Zr6In2N [Fm-3m] / r2SCAN, from the optical spectrum / intraband plasma frequency 1.97 eV